DFT results

Calculations on KAgPo (No. 129) with r2SCAN+rVV10 shifted to the HSE06 gap yield a calculated onset above band gap of 0.05 eV, an onset of direct absorption at 10 per μm of 2.25 eV, a direct absorption at 589 nm of 8.5 per μm and an efficiency of an ideal solar cell 0.5 μm thick by direct absorption of 24.3 %. Calculations on GeAtBr (No. 156) with r2SCAN shifted to the HSE06 gap with spin–orbit coupling yield a calculated onset above band gap of 0.15 eV, an onset of direct absorption at 10 per μm of 2.41 eV, a direct absorption at 589 nm of 2.2 per μm and an efficiency of an ideal solar cell 0.5 μm thick by direct absorption of 21.3 %. Calculations on EuHf(AsO4)2 (No. 5) with r2SCAN shifted to the HSE06 gap yield a calculated onset above band gap of 0.11 eV, an onset of direct absorption at 10 per μm of 2.37 eV, a direct absorption at 589 nm of 0.00 per μm and an efficiency of an ideal solar cell 0.5 μm thick by direct absorption of 17.1 %. With r2SCAN+rVV10 shifted to the HSE06 gap, we obtain for AuSe2Br6 (No. 2) a calculated onset above band gap of 0.20 eV, an onset of direct absorption at 10 per μm of 1.02 eV and an efficiency of an ideal solar cell 0.5 μm thick by direct absorption of 22.5 %. With r2SCAN+rVV10 shifted to the HSE06 gap, we obtain for Rb4TeSe (No. 123) a calculated onset above band gap of 0.30 eV, an onset of direct absorption at 10 per μm of 3.58 eV, a direct absorption at 589 nm of 0.00 per μm and an efficiency of an ideal solar cell 0.5 μm thick by direct absorption of 4.8 %. With r2SCAN shifted to the HSE06 gap, we obtain for Be2Sn2As3P (No. 5) a calculated onset above band gap of 0.58 eV, an onset of direct absorption at 10 per μm of 2.49 eV, a direct absorption at 589 nm of 2.5 per μm and an efficiency of an ideal solar cell 0.5 μm thick by direct absorption of 15.7 %. With r2SCAN shifted to the HSE06 gap, we obtain for Na4Rh3IrS8 (No. 166) a calculated onset above band gap of 0.06 eV, an onset of direct absorption at 10 per μm of 2.29 eV, a direct absorption at 589 nm of 2.5 per μm and an efficiency of an ideal solar cell 0.5 μm thick by direct absorption of 22.4 %. With r2SCAN shifted to the HSE06 gap, we obtain for SrMnHfN3 (No. 11) a calculated onset above band gap of 0.84 eV, an onset of direct absorption at 10 per μm of 2.17 eV and an efficiency of an ideal solar cell 0.5 μm thick by direct absorption of 15.6 %. Calculations on Cu2ZrTeSe2 (No. 12) with r2SCAN shifted to the HSE06 gap yield a calculated onset above band gap of 0.35 eV, an onset of direct absorption at 10 per μm of 1.80 eV, a direct absorption at 589 nm of 16 per μm and an efficiency of an ideal solar cell 0.5 μm thick by direct absorption of 16.9 %. Calculations on Lu4Sc2C3S3 (No. 15) with r2SCAN shifted to the HSE06 gap yield a calculated onset above band gap of 0.61 eV, an onset of direct absorption at 10 per μm of 1.25 eV, a direct absorption at 589 nm of 18 per μm and an efficiency of an ideal solar cell 0.5 μm thick by direct absorption of 8.9 %. With r2SCAN+U+rVV10 shifted to the HSE06 gap, we obtain for Fe7Sb10O18Br8 (No. 2) a calculated onset above band gap of 0.70 eV, an onset of direct absorption at 10 per μm of 4.09 eV, a direct absorption at 589 nm of 0.00 per μm and an efficiency of an ideal solar cell 0.5 μm thick by direct absorption of 3.7 %. With r2SCAN shifted to the HSE06 gap, we obtain for Li4Sr3P4 (Immm) a calculated onset above band gap of 1.13 eV, an onset of direct absorption at 10 per μm of 3.08 eV, a direct absorption at 589 nm of 4.6 per μm and an efficiency of an ideal solar cell 0.5 μm thick by direct absorption of 11.7 %. With r2SCAN+rVV10 shifted to the HSE06 gap, we obtain for Te2Se (No. 160) a calculated onset above band gap of 0.28 eV, an onset of direct absorption at 10 per μm of 1.18 eV, a direct absorption at 589 nm of 64 per μm and an efficiency of an ideal solar cell 0.5 μm thick by direct absorption of 20.6 %. Calculations on BiCd3GaO6 (No. 160) with r2SCAN shifted to the HSE06 gap yield a calculated onset above band gap of 1.27 eV, an onset of direct absorption at 10 per μm of 3.05 eV, a direct absorption at 589 nm of 0.00 per μm and an efficiency of an ideal solar cell 0.5 μm thick by direct absorption of 5.3 %. Calculations on Cs3YU2Se6 (C2/m) with r2SCAN+rVV10 shifted to the HSE06 gap yield a calculated onset above band gap of 0.00 eV, an onset of direct absorption at 10 per μm of 1.32 eV, a direct absorption at 589 nm of 13 per μm and an efficiency of an ideal solar cell 0.5 μm thick by direct absorption of 32.6 %. With r2SCAN shifted to the HSE06 gap, we obtain for Ca3B2N4 (No. 71) a calculated onset above band gap of 1.75 eV, an onset of direct absorption at 10 per μm of 4.57 eV, a direct absorption at 589 nm of 0.00 per μm and an efficiency of an ideal solar cell 0.5 μm thick by direct absorption of 2.6 %.